Simulation summary

Q: What does HSE give for the aluminum–scandium complex (Al_Hf–Sc_Hf) in HfO2 (Pca2_1, no. 29) (remark: the host may rearrange around Al_Hf–Sc_Hf(0))?
A: The E_bind (Al_Hf (q = 0) + Sc_Hf (q = 0) ⇌ (Al_Hf–Sc_Hf) (q = 0), isolated defects minus complex) is 1.30 eV.